## NaBiGe$_2$Cl$_8$ in P-1
r2SCAN shifted to the HSE06 gap+SOC results
refractive index extrapolated to infinite wavelength: 2.10
high-frequency relative permittivity: 4.39
optical constant n at 589 nm: 2.24
birefringence Δn at long wavelengths: 0.106
birefringence Δn at 589 nm: 0.169
ν$_d$: 7.0

## C21H16N2O in Cc
r2SCAN+rVV10 shifted to the HSE06 gap results
refractive index extrapolated to infinite wavelength: 1.98
high-frequency relative permittivity: 3.92
optical constant n at 589 nm: 2.22
birefringence Δn at long wavelengths: 0.547
birefringence Δn at 589 nm: 0.641
photon energy at which the direct absorption coefficient reaches 1 μm⁻¹: 2.24 eV

## MoO3 in Pna21
r2SCAN shifted to the HSE06 gap results
refractive index extrapolated to infinite wavelength: 2.34
high-frequency relative permittivity: 5.50
optical constant n at 589 nm: 2.47
birefringence Δn at long wavelengths: 0.219
birefringence Δn at 589 nm: 0.280
ν$_d$: 14
experiment: MoO3 (Pnma): refractive index = 2.3, electronic permittivity = 5 (300 K, average over directions)

## Cs$_4$RuO$_4$ in C2/m
r2SCAN+rVV10 shifted to the HSE06 gap results
refractive index extrapolated to infinite wavelength: 2.01
high-frequency relative permittivity: 4.06
optical constant n at 589 nm: 2.30
birefringence Δn at long wavelengths: 0.239
birefringence Δn at 589 nm: 0.489
photon energy at which the direct absorption coefficient reaches 1 μm⁻¹: 2.10 eV

## CaLaO$_2$(O$_2$) in Cm
r2SCAN shifted to the HSE06 gap results
refractive index extrapolated to infinite wavelength: 2.01
high-frequency relative permittivity: 4.03
optical constant n at 589 nm: 2.82
birefringence Δn at long wavelengths: 0.162
birefringence Δn at 589 nm: 0.245
photon energy at which the direct absorption coefficient reaches 1 μm⁻¹: 1.96 eV

## C$_{14}$H$_{10}$Br$_2$N$_2$ in P2$_1$/c
r2SCAN+rVV10 shifted to the HSE06 gap results
refractive index extrapolated to infinite wavelength: 1.98
high-frequency relative permittivity: 3.93
optical constant n at 589 nm: 2.12
birefringence Δn at long wavelengths: 0.643
birefringence Δn at 589 nm: 0.883
photon energy at which the direct absorption coefficient reaches 1 μm⁻¹: 3.19 eV

## In$_2$Se$_3$ in Cc
r2SCAN+rVV10 shifted to the HSE06 gap results
refractive index extrapolated to infinite wavelength: 2.64
high-frequency relative permittivity: 6.98
optical constant n at 589 nm: 2.95
birefringence Δn at long wavelengths: 0.024
birefringence Δn at 589 nm: 0.148
photon energy at which the direct absorption coefficient reaches 1 μm⁻¹: 1.64 eV
experiment: In2Se3 (phase not stated): electronic permittivity = 9.53

## SbHCl$_6$ in P-1
r2SCAN+rVV10 shifted to the HSE06 gap results
refractive index extrapolated to infinite wavelength: 1.87
high-frequency relative permittivity: 3.51
optical constant n at 589 nm: 1.93
birefringence Δn at long wavelengths: 0.139
birefringence Δn at 589 nm: 0.158
ν$_d$: 19

## RbSrI2Br in P4/mmm
r2SCAN shifted to the HSE06 gap+SOC results
refractive index extrapolated to infinite wavelength: 1.73
high-frequency relative permittivity: 3.00
optical constant n at 589 nm: 1.78
birefringence Δn at long wavelengths: 0.025
birefringence Δn at 589 nm: 0.030
ν$_d$: 24

## Tl$_3$TaSe$_2$S$_2$ in Fmm2
r2SCAN shifted to the HSE06 gap+SOC results
refractive index extrapolated to infinite wavelength: 2.75
high-frequency relative permittivity: 7.54
optical constant n at 589 nm: 3.09
birefringence Δn at long wavelengths: 0.017
birefringence Δn at 589 nm: 0.037
photon energy at which the direct absorption coefficient reaches 1 μm⁻¹: 2.49 eV

## LiCu$_5$Br$_{12}$ in C2/m
r2SCAN+rVV10 shifted to the HSE06 gap results
refractive index extrapolated to infinite wavelength: 3.10
high-frequency relative permittivity: 9.64
optical constant n at 589 nm: 2.33
birefringence Δn at long wavelengths: 1.757
birefringence Δn at 589 nm: 0.549
photon energy at which the direct absorption coefficient reaches 1 μm⁻¹: 0.62 eV

## RbZn(SO$_4$)Cl in P2$_1$/c
r2SCAN shifted to the HSE06 gap results
refractive index extrapolated to infinite wavelength: 1.57
high-frequency relative permittivity: 2.47
optical constant n at 589 nm: 1.59
birefringence Δn at long wavelengths: 0.045
birefringence Δn at 589 nm: 0.047
ν$_d$: 66

## Sc$_3$SbO$_7$ in C222$_1$
r2SCAN shifted to the HSE06 gap results
refractive index extrapolated to infinite wavelength: 1.99
high-frequency relative permittivity: 3.98
optical constant n at 589 nm: 2.03
birefringence Δn at long wavelengths: 0.019
birefringence Δn at 589 nm: 0.020
ν$_d$: 40

## Mn$_3$FeSn$_2$(PO$_4$)$_6$ in P1
r2SCAN+U shifted to the HSE06 gap results
refractive index extrapolated to infinite wavelength: 1.94
high-frequency relative permittivity: 3.75
optical constant n at 589 nm: 1.34
birefringence Δn at long wavelengths: 0.239
birefringence Δn at 589 nm: 0.809
photon energy at which the direct absorption coefficient reaches 1 μm⁻¹: 1.53 eV

## AgIn(HPO$_4$)$_2$ in P2$_1$/c
r2SCAN shifted to the HSE06 gap results
refractive index extrapolated to infinite wavelength: 1.66
high-frequency relative permittivity: 2.77
optical constant n at 589 nm: 1.68
birefringence Δn at long wavelengths: 0.015
birefringence Δn at 589 nm: 0.015
ν$_d$: 66

## Li$_4$Sm$_3$HoSe$_8$ in R-3m
r2SCAN shifted to the HSE06 gap results
refractive index extrapolated to infinite wavelength: 2.49
high-frequency relative permittivity: 6.22
optical constant n at 589 nm: 2.69
birefringence Δn at long wavelengths: 0.112
birefringence Δn at 589 nm: 0.152
photon energy at which the direct absorption coefficient reaches 1 μm⁻¹: 3.24 eV

## Rb3CmV2O8 in P-3m1
r2SCAN shifted to the HSE06 gap results
refractive index extrapolated to infinite wavelength: 1.84
high-frequency relative permittivity: 3.37
optical constant n at 589 nm: 1.87
birefringence Δn at long wavelengths: 0.039
birefringence Δn at 589 nm: 0.039
ν$_d$: 30

## C$_3$H$_6$Cl$_4$CuN$_2$O in P2$_1$/c
r2SCAN+rVV10 shifted to the HSE06 gap results
refractive index extrapolated to infinite wavelength: 1.72
high-frequency relative permittivity: 2.98
optical constant n at 589 nm: 1.76
birefringence Δn at long wavelengths: 0.163
birefringence Δn at 589 nm: 0.180
ν$_d$: 26

## Bi$_2$GeS$_4$ in Pnma
r2SCAN+rVV10 shifted to the HSE06 gap results
refractive index extrapolated to infinite wavelength: 3.49
high-frequency relative permittivity: 12.2
optical constant n at 589 nm: 4.44
birefringence Δn at long wavelengths: 0.237
birefringence Δn at 589 nm: 0.155
photon energy at which the direct absorption coefficient reaches 1 μm⁻¹: 1.59 eV

## NaNpCl$_6$ in C2/m
r2SCAN+rVV10 shifted to the HSE06 gap results
refractive index extrapolated to infinite wavelength: 1.87
high-frequency relative permittivity: 3.49
optical constant n at 589 nm: 1.96
birefringence Δn at long wavelengths: 0.032
birefringence Δn at 589 nm: 0.045
photon energy at which the direct absorption coefficient reaches 1 μm⁻¹: 2.50 eV

## RhTeI in C2/m
r2SCAN+rVV10 shifted to the HSE06 gap results
refractive index extrapolated to infinite wavelength: 3.56
high-frequency relative permittivity: 12.7
optical constant n at 589 nm: 4.62
birefringence Δn at long wavelengths: 0.524
birefringence Δn at 589 nm: 1.597
photon energy at which the direct absorption coefficient reaches 1 μm⁻¹: 1.40 eV

## Mg$_2$NH in I4$_1$/amd
r2SCAN shifted to the HSE06 gap results
refractive index extrapolated to infinite wavelength: 2.11
high-frequency relative permittivity: 4.47
optical constant n at 589 nm: 2.20
birefringence Δn at long wavelengths: 0.040
birefringence Δn at 589 nm: 0.043
ν$_d$: 18

## Ba$_6$Y$_2$Ti$_4$O$_{17}$ in P6$_3$/mmc
r2SCAN shifted to the HSE06 gap results
refractive index extrapolated to infinite wavelength: 1.98
high-frequency relative permittivity: 3.93
optical constant n at 589 nm: 2.02
birefringence Δn at long wavelengths: 0.051
birefringence Δn at 589 nm: 0.055
ν$_d$: 33

## NiRhF$_6$ in P312
r2SCAN+U shifted to the HSE06 gap results
refractive index extrapolated to infinite wavelength: 1.86
high-frequency relative permittivity: 3.46
optical constant n at 589 nm: 2.10
birefringence Δn at long wavelengths: 0.049
birefringence Δn at 589 nm: 0.123
photon energy at which the direct absorption coefficient reaches 1 μm⁻¹: 2.07 eV

## Cs$_2$ZnGeTe$_4$ in I-42m
r2SCAN+rVV10 shifted to the HSE06 gap results
refractive index extrapolated to infinite wavelength: 2.53
high-frequency relative permittivity: 6.42
optical constant n at 589 nm: 3.04
birefringence Δn at long wavelengths: 0.275
birefringence Δn at 589 nm: 0.277
photon energy at which the direct absorption coefficient reaches 1 μm⁻¹: 2.13 eV

## C$_{10}$H$_{18}$O$_6$ in P2$_1$/c
r2SCAN+rVV10 shifted to the HSE06 gap results
refractive index extrapolated to infinite wavelength: 1.62
high-frequency relative permittivity: 2.64
optical constant n at 589 nm: 1.64
birefringence Δn at long wavelengths: 0.027
birefringence Δn at 589 nm: 0.027
ν$_d$: 78

## BaBiMgF$_7$ in P2$_1$/c
r2SCAN shifted to the HSE06 gap+SOC results
refractive index extrapolated to infinite wavelength: 1.63
high-frequency relative permittivity: 2.65
optical constant n at 589 nm: 1.65
birefringence Δn at long wavelengths: 0.024
birefringence Δn at 589 nm: 0.025
ν$_d$: 45

## Li$_3$LuS$_3$ in R-3
r2SCAN shifted to the HSE06 gap results
refractive index extrapolated to infinite wavelength: 2.13
high-frequency relative permittivity: 4.54
optical constant n at 589 nm: 2.21
birefringence Δn at long wavelengths: 0.012
birefringence Δn at 589 nm: 0.015
ν$_d$: 20

## BaCaBiH in P4/nmm
r2SCAN shifted to the HSE06 gap+SOC results
refractive index extrapolated to infinite wavelength: 2.84
high-frequency relative permittivity: 8.04
optical constant n at 589 nm: 3.48
birefringence Δn at long wavelengths: 0.149
birefringence Δn at 589 nm: 0.307
photon energy at which the direct absorption coefficient reaches 1 μm⁻¹: 1.37 eV

## NaFe(SeO4)2 in C2/m
r2SCAN+U shifted to the HSE06 gap results
refractive index extrapolated to infinite wavelength: 1.80
high-frequency relative permittivity: 3.25
optical constant n at 589 nm: 1.85
birefringence Δn at long wavelengths: 0.015
birefringence Δn at 589 nm: 0.009
ν$_d$: 24

## C$_6$H$_{16}$Cl$_2$P$_2$Sn in P-1
r2SCAN+rVV10 shifted to the HSE06 gap results
refractive index extrapolated to infinite wavelength: 1.86
high-frequency relative permittivity: 3.44
optical constant n at 589 nm: 1.91
birefringence Δn at long wavelengths: 0.053
birefringence Δn at 589 nm: 0.058
ν$_d$: 23

## C7H10F6O3 in P21
r2SCAN+rVV10 shifted to the HSE06 gap results
refractive index extrapolated to infinite wavelength: 1.48
high-frequency relative permittivity: 2.18
optical constant n at 589 nm: 1.49
birefringence Δn at long wavelengths: 0.007
birefringence Δn at 589 nm: 0.007
ν$_d$: 94